{"compound": "C11H13NO4", "space_group": "P-1, no. 2", "method": "r²SCAN+rVV10 shifted to the HSE06 gap", "refractive index at long wavelengths": 1.74, "electronic permittivity": 3.03, "refractive index at 589 nm": 1.79, "birefringence at long wavelengths": 0.354, "birefringence at 589 nm": 0.411, "Abbe number": 20}
{"compound": "C10H22N4S2", "space_group": "P21/c", "method": "r²SCAN+rVV10 shifted to the HSE06 gap", "refractive index at long wavelengths": 1.67, "electronic permittivity": 2.79, "refractive index at 589 nm": 1.70, "birefringence at long wavelengths": 0.170, "birefringence at 589 nm": 0.189, "Abbe number": 35}
{"compound": "SnAgBr3", "space_group": "P21/m, no. 11", "method": "r²SCAN+rVV10 shifted to the HSE06 gap", "refractive index at long wavelengths": 2.29, "electronic permittivity": 5.24, "refractive index at 589 nm": 2.42, "birefringence at long wavelengths": 0.071, "birefringence at 589 nm": 0.088, "Abbe number": 13}
{"compound": "Pb2Se4H2", "space_group": "P1, no. 1", "method": "r²SCAN+rVV10 shifted to the HSE06 gap", "refractive index at long wavelengths": 3.02, "electronic permittivity": 9.12, "refractive index at 589 nm": 3.67, "birefringence at long wavelengths": 0.432, "birefringence at 589 nm": 0.889, "onset of direct absorption at 1 per μm [eV]": 1.47}
{"compound": "CuSrKH4", "space_group": "P21/m, no. 11", "method": "r²SCAN shifted to the HSE06 gap", "refractive index at long wavelengths": 1.87, "electronic permittivity": 3.48, "refractive index at 589 nm": 1.94, "birefringence at long wavelengths": 0.054, "birefringence at 589 nm": 0.066, "Abbe number": 15}
{"compound": "Na3CePu2S6", "space_group": "C2/m", "method": "r²SCAN shifted to the HSE06 gap", "refractive index at long wavelengths": 2.16, "electronic permittivity": 4.66, "refractive index at 589 nm": 2.26, "birefringence at long wavelengths": 0.217, "birefringence at 589 nm": 0.298, "onset of direct absorption at 1 per μm [eV]": 2.50}
{"compound": "SnKCsF6", "space_group": "P312, no. 149", "method": "r²SCAN shifted to the HSE06 gap", "refractive index at long wavelengths": 1.36, "electronic permittivity": 1.86, "refractive index at 589 nm": 1.37, "birefringence at long wavelengths": 0.007, "birefringence at 589 nm": 0.007, "Abbe number": 87}
{"compound": "MnCuTe4O10", "space_group": "P42/nbc, no. 133", "method": "r²SCAN+U shifted to the HSE06 gap", "refractive index at long wavelengths": 1.96, "electronic permittivity": 3.84, "refractive index at 589 nm": 2.00, "birefringence at long wavelengths": 0.152, "birefringence at 589 nm": 0.165, "Abbe number": 29}
{"compound": "BaCu2(AsO4)2", "space_group": "P21/c", "method": "r²SCAN shifted to the HSE06 gap", "refractive index at long wavelengths": 1.79, "electronic permittivity": 3.21, "refractive index at 589 nm": 1.82, "birefringence at long wavelengths": 0.032, "birefringence at 589 nm": 0.040, "Abbe number": 31}
{"compound": "CaRb2Se2", "space_group": "Ibam, no. 72", "method": "r²SCAN+rVV10 shifted to the HSE06 gap", "refractive index at long wavelengths": 1.89, "electronic permittivity": 3.57, "refractive index at 589 nm": 1.97, "birefringence at long wavelengths": 0.049, "birefringence at 589 nm": 0.063, "Abbe number": 15}
{"compound": "Ta2SnSrO7", "space_group": "I-4m2, no. 119", "method": "r²SCAN shifted to the HSE06 gap", "refractive index at long wavelengths": 2.17, "electronic permittivity": 4.73, "refractive index at 589 nm": 2.27, "birefringence at long wavelengths": 0.055, "birefringence at 589 nm": 0.058, "onset of direct absorption at 1 per μm [eV]": 3.37}
{"compound": "K4YNp3S8", "space_group": "R-3m", "method": "r²SCAN+rVV10 shifted to the HSE06 gap", "refractive index at long wavelengths": 2.38, "electronic permittivity": 5.66, "refractive index at 589 nm": 2.62, "birefringence at long wavelengths": 0.397, "birefringence at 589 nm": 0.563, "onset of direct absorption at 1 per μm [eV]": 1.50}
{"compound": "TlKCsCl3", "space_group": "P21/m, no. 11", "method": "r²SCAN+rVV10 shifted to the HSE06 gap", "refractive index at long wavelengths": 1.74, "electronic permittivity": 3.02, "refractive index at 589 nm": 1.78, "birefringence at long wavelengths": 0.034, "birefringence at 589 nm": 0.035, "Abbe number": 27}
{"compound": "NpCl5", "space_group": "I4/m, no. 87", "method": "r²SCAN+rVV10 shifted to the HSE06 gap", "refractive index at long wavelengths": 1.96, "electronic permittivity": 3.84, "refractive index at 589 nm": 2.05, "birefringence at long wavelengths": 0.203, "birefringence at 589 nm": 0.248, "Abbe number": 13}
{"compound": "GdI3O9", "space_group": "P21/c, no. 14", "method": "r²SCAN shifted to the HSE06 gap", "refractive index at long wavelengths": 2.02, "electronic permittivity": 4.06, "refractive index at 589 nm": 2.07, "birefringence at long wavelengths": 0.102, "birefringence at 589 nm": 0.113, "Abbe number": 28}
{"compound": "MnTiS3O12", "space_group": "R3c, no. 161", "method": "r²SCAN+U shifted to the HSE06 gap", "refractive index at long wavelengths": 1.75, "electronic permittivity": 3.06, "refractive index at 589 nm": 1.82, "birefringence at long wavelengths": 0.018, "birefringence at 589 nm": 0.028, "Abbe number": 10}